{"compound": "Lu2Ti4O11", "space_group": "C2/c, monoclinic", "system": "Ti-on-Lu antisite defect (Ti_Lu)", "method": "hybrid DFT (HSE06)", "transition level above valence band (+1/0) [eV]": 3.57, "transition level below conduction band (+1/0) [eV]": 1.24, "transition level above valence band (0/-1) [eV]": 4.12, "transition level below conduction band (0/-1) [eV]": 0.69}
{"compound": "Li2GeF6", "space_group": "P42/mnm", "system": "F vacancy, site 4f at 0.28 0.28 0", "method": "DD-RSH-CAM", "transition level above valence band (+1/0) [eV]": 9.36, "transition level below conduction band (+1/0) [eV]": 4.32, "transition level above valence band (0/-1) [eV]": 9.54, "transition level below conduction band (0/-1) [eV]": 4.13}
{"compound": "zinc-blende GaP", "space_group": "F-43m", "system": "Ga on P's site", "method": "hybrid DFT (HSE06)", "transition level above valence band (-1/-2) [eV]": 1.43, "transition level below conduction band (-1/-2) [eV]": 0.83}
{"compound": "rock-salt MgO", "system": "vacancy–Ga complex (v_O–Ga_Mg)", "method": "hybrid DFT (HSE06)", "transition level above valence band (0/-1) [eV]": 5.86, "transition level below conduction band (0/-1) [eV]": 0.68}
{"compound": "Ge3Te2Se", "space_group": "P-3m1, trigonal", "system": "Se vacancy defect (v_Se)", "method": "DD-RSH-CAM", "remark": "further charges may be stable", "transition level above valence band (+2/0) [eV]": 0.07, "transition level below conduction band (+2/0) [eV]": 0.17}
{"compound": "non-crystalline Al40O60", "system": "H interstitial defect (H_i), averaged over sites", "method": "hybrid DFT (HSE06)", "remark": "this method failed its lab check; a learned potential made the glass", "transition level above valence band (+1/0) [eV]": 5.50, "transition level below conduction band (+1/0) [eV]": -0.04, "transition level above valence band (0/-1) [eV]": 2.25, "transition level below conduction band (0/-1) [eV]": 3.21, "transition level above valence band (+1/-1) [eV]": 3.88, "transition level below conduction band (+1/-1) [eV]": 1.59}
{"compound": "CdZn3S4", "space_group": "P-43m, cubic", "system": "N substitutional on S (N_S)", "method": "hybrid DFT (HSE06)", "transition level above valence band (+2/0) [eV]": 0.16, "transition level below conduction band (+2/0) [eV]": 2.78, "transition level above valence band (0/-1) [eV]": 0.51, "transition level below conduction band (0/-1) [eV]": 2.43}
{"compound": "NaGaO2", "space_group": "Pna21, orthorhombic", "system": "Mg substitutional on Ga (Mg_Ga)", "method": "r2SCAN with HSE06 band edges", "remark": "further charges may be stable", "transition level above valence band (0/-1) [eV]": 2.07, "transition level below conduction band (0/-1) [eV]": 2.59}
{"compound": "CdAl4Sb4S", "space_group": "R3m, rhombohedral", "system": "Si substitutional on Al (Si_Al), Wyckoff position 3a (0, 0, 0.6)", "method": "r2SCAN+rVV10 with HSE06 band edges", "transition level above valence band (+1/0) [eV]": 1.32, "transition level below conduction band (+1/0) [eV]": 0.02}
{"compound": "SiAsTe3", "space_group": "R-3", "system": "I on Te's site", "method": "DD-RSH-CAM", "remark": "further charges may be stable", "transition level above valence band (+1/-1) [eV]": 0.90, "transition level below conduction band (+1/-1) [eV]": 0.05}
{"compound": "AgInW2O8", "space_group": "P2/c, monoclinic", "system": "N substitutional on O (N_O), Wyckoff site 4g, x = 0.38, y = 0.12, z = 0.9", "method": "r2SCAN with HSE06 band edges", "transition level above valence band (0/-1) [eV]": 0.83, "transition level below conduction band (0/-1) [eV]": 2.69}
{"compound": "CdBeS2", "space_group": "Pna21, orthorhombic", "system": "interstitial Cd (Cd_i)", "method": "hybrid DFT (HSE06)", "transition level above valence band (+2/+1) [eV]": 2.50, "transition level below conduction band (+2/+1) [eV]": 1.10, "transition level above valence band (+1/0) [eV]": 2.74, "transition level below conduction band (+1/0) [eV]": 0.86, "transition level above valence band (0/-1) [eV]": 3.07, "transition level below conduction band (0/-1) [eV]": 0.52}
{"compound": "LaBi3Se6", "space_group": "P21/m", "system": "Mg on La's site", "method": "DD-RSH-CAM", "transition level above valence band (+1/-1) [eV]": 0.46, "transition level below conduction band (+1/-1) [eV]": 1.12}
{"compound": "anatase TiO2", "system": "Ce substitutional on Ti (Ce_Ti)", "method": "r2SCAN with HSE06 band edges", "transition level above valence band (+1/0) [eV]": 0.74, "transition level below conduction band (+1/0) [eV]": 2.89}
{"compound": "YCoO3", "space_group": "Pnma, orthorhombic", "system": "Co vacancy defect (v_Co)", "method": "hybrid DFT (HSE06)", "transition level above valence band (-1/-2) [eV]": 0.39, "transition level below conduction band (-1/-2) [eV]": 2.77, "transition level above valence band (-2/-3) [eV]": 1.11, "transition level below conduction band (-2/-3) [eV]": 2.06}
{"compound": "SrAu2O4", "space_group": "I41/a, tetragonal", "system": "H interstitial defect (H_i)", "method": "hybrid DFT (HSE06)", "transition level above valence band (+1/-1) [eV]": 2.42, "transition level below conduction band (+1/-1) [eV]": 0.83}
{"compound": "SrSi7N10", "space_group": "Pc, monoclinic", "system": "interstitial Si (Si_i)", "method": "r2SCAN with HSE06 band edges", "transition level above valence band (+1/0) [eV]": 3.59, "transition level below conduction band (+1/0) [eV]": 1.74, "transition level above valence band (0/-2) [eV]": 4.31, "transition level below conduction band (0/-2) [eV]": 1.01, "transition level above valence band (-2/-4) [eV]": 4.86, "transition level below conduction band (-2/-4) [eV]": 0.47}
{"compound": "InGa3O6", "space_group": "P-1, triclinic", "system": "F substitutional on O (F_O), crystallographic site 2i, (x, y, z) = (0.24, 0.32, 0.4)", "method": "r2SCAN with HSE06 band edges", "remark": "further charges may be stable", "transition level above valence band (+1/0) [eV]": 3.73, "transition level below conduction band (+1/0) [eV]": 0.03}
{"compound": "β-Y2Si2O7", "space_group": "C2/m, monoclinic", "system": "Mg substitutional on Y (Mg_Y)", "method": "r2SCAN with HSE06 band edges", "remark": "further charges may be stable", "transition level above valence band (0/-1) [eV]": 1.67, "transition level below conduction band (0/-1) [eV]": 4.92}
{"compound": "HfAs2O7", "space_group": "P21/c, monoclinic", "system": "Al substitutional on Hf (Al_Hf)", "method": "hybrid DFT (HSE06)", "remark": "further charges may be stable", "transition level above valence band (+1/0) [eV]": 0.48, "transition level below conduction band (+1/0) [eV]": 5.76, "transition level above valence band (0/-1) [eV]": 1.22, "transition level below conduction band (0/-1) [eV]": 5.03}
{"compound": "KDyS2", "space_group": "R-3m, rhombohedral", "system": "P substitutional on S (P_S)", "method": "r2SCAN+rVV10 with HSE06 band edges", "remark": "4f levels left out", "transition level above valence band (+3/+2) [eV]": 0.41, "transition level below conduction band (+3/+2) [eV]": 2.80, "transition level above valence band (+2/+1) [eV]": 0.56, "transition level below conduction band (+2/+1) [eV]": 2.66, "transition level above valence band (+1/0) [eV]": 0.65, "transition level below conduction band (+1/0) [eV]": 2.56}
{"compound": "YScO2(O2)", "space_group": "Cm, monoclinic", "system": "Cl substitutional on O (Cl_O), Wyckoff position 2a (0.78, 0, 0.66)", "method": "DD-RSH-CAM", "transition level above valence band (+1/0) [eV]": 3.34, "transition level below conduction band (+1/0) [eV]": 3.60, "transition level above valence band (0/-1) [eV]": 3.36, "transition level below conduction band (0/-1) [eV]": 3.59}
{"compound": "SiAs4Se8", "space_group": "F-43m, cubic", "system": "Se-on-Si antisite defect (Se_Si)", "method": "r2SCAN+rVV10 with HSE06 band edges", "transition level above valence band (0/-2) [eV]": 0.66, "transition level below conduction band (0/-2) [eV]": 0.37}
{"compound": "cubic Na2S", "system": "P substitutional on S (P_S)", "method": "hybrid DFT (HSE06)", "transition level above valence band (+2/+1) [eV]": 0.52, "transition level below conduction band (+2/+1) [eV]": 3.01, "transition level above valence band (+1/0) [eV]": 0.75, "transition level below conduction band (+1/0) [eV]": 2.77, "transition level above valence band (0/-1) [eV]": 2.19, "transition level below conduction band (0/-1) [eV]": 1.34}
{"compound": "wolframite-type MgWO4", "space_group": "P2/c, monoclinic", "system": "Mg vacancy defect (v_Mg)", "method": "r2SCAN with HSE06 band edges", "remark": "further charges may be stable", "transition level above valence band (+4/+3) [eV]": 0.07, "transition level below conduction band (+4/+3) [eV]": 4.77, "transition level above valence band (+3/+2) [eV]": 0.72, "transition level below conduction band (+3/+2) [eV]": 4.13, "transition level above valence band (+2/-1) [eV]": 1.27, "transition level below conduction band (+2/-1) [eV]": 3.58}
{"compound": "SrGeTeO6", "space_group": "P312, trigonal", "system": "interstitial O (O_i)", "method": "r2SCAN with HSE06 band edges", "transition level above valence band (+1/0) [eV]": 1.79, "transition level below conduction band (+1/0) [eV]": 3.34}
{"compound": "monoclinic HfO2", "space_group": "P21/c, monoclinic", "system": "C substitutional on O (C_O), Wyckoff position 4e at (0.43, 0.17, 0.66)", "method": "r2SCAN with HSE06 band edges", "transition level above valence band (+4/+3) [eV]": 2.18, "transition level below conduction band (+4/+3) [eV]": 3.51, "transition level above valence band (-1/-2) [eV]": 3.54, "transition level below conduction band (-1/-2) [eV]": 2.15}
{"compound": "LaCuOS", "space_group": "P4/nmm", "system": "F on O's site", "method": "r2SCAN with HSE06 band edges", "transition level above valence band (+1/0) [eV]": 2.87, "transition level below conduction band (+1/0) [eV]": 0.02}
{"compound": "Zn4TeSe3", "space_group": "R3m, rhombohedral", "system": "Te vacancy defect (v_Te)", "method": "hybrid DFT (HSE06)", "transition level above valence band (+2/0) [eV]": 0.22, "transition level below conduction band (+2/0) [eV]": 1.30}
{"compound": "BaSe2", "space_group": "C2/c, monoclinic", "system": "I substitutional on Se (I_Se)", "method": "hybrid DFT (HSE06)", "transition level above valence band (+1/-1) [eV]": 0.86, "transition level below conduction band (+1/-1) [eV]": 0.78}
{"compound": "gahnite (ZnAl2O4)", "system": "Al-on-Zn antisite defect (Al_Zn)", "method": "hybrid DFT (HSE06)", "transition level above valence band (+1/0) [eV]": 5.92, "transition level below conduction band (+1/0) [eV]": 0.07}
{"compound": "BaMg(CO3)2", "space_group": "R-3c", "system": "Ba on Mg's site", "method": "r2SCAN with HSE06 band edges", "remark": "further charges may be stable", "transition level above valence band (+1/0) [eV]": 1.17, "transition level below conduction band (+1/0) [eV]": 5.11, "transition level above valence band (0/-2) [eV]": 5.20, "transition level below conduction band (0/-2) [eV]": 1.08}